DFT-r2SCAN predicts that tetragonal holmium manganese silicide (HoMn2Si2) (I4/mmm) has an energy above hull (E_hull) of 0.0 meV atom⁻¹, a total density of states (TDOS) at EF of 0.37 per eV per atom, a bare Sommerfeld coefficient of 4.40 mJ/(mol K²), a ρ_calc of 7.05 g/cm^3 and a net magnetic moment excluding 4f moments of 0.00 μB per formula unit.